According to r²SCAN, ZrPt5Au2 (Fmmm) has a cell volume of 523.5 Å³ and a number of formula units Z of 4.
According to r²SCAN, Ti2Mn2AuAl (C2/m) has a cell volume V (Z = 2) of 191.8 Å³.
At the r²SCAN+rVV10 level, Mg2ZrTiN4 (P2/m) shows a volume of the conventional unit cell of 84.64 Å³ and a number of atoms in the cell of 8.
At the r²SCAN level, NaGaSe2 (I-42d) shows a unit cell volume (Z = 4) of 422.6 Å³ and a volume per atom of 26.41 Å³.
At the r²SCAN level, Zn2GeSi2O8 (C2/m) shows a unit cell volume (26 atoms) of 281.7 Å³.
According to r²SCAN, Zr2TiNb2N5 (I4mm) has a cell volume V (Z = 2) of 221.7 Å³.
At the HSE level, Mg3BeSe4 (I-42m) shows a unit cell volume (16 atoms) of 381.0 Å³.
According to r²SCAN, CsSiBr3 (R3m) has a volume of the unit cell (hexagonal axes) of 546.6 Å³ and a number of atoms in the cell of 15.